Calculated properties

Formula	Space group	Theory	Maximum squared thickness-shear coupling factor [%]	Largest effective transverse piezoelectric coefficient of a clamped film [C m⁻²]	(e_31,f²/ε)_max [GPa]
MgSiAsP	Cc	DFT (r2SCAN)	1.0	0.25	0.7
SrGa2O4	P21	DFT (r2SCAN)	6.7	0.66	4.7